α-GaF3, geometry optimized with r2SCAN; RPA; cohesive energy E_coh 4.04 eV per atom; vs experiment: cohesive energy = 4.35 eV per atom (heats of formation)
pyrite-type MnTe2; r²SCAN; cohesive energy E_coh 3.00 eV per atom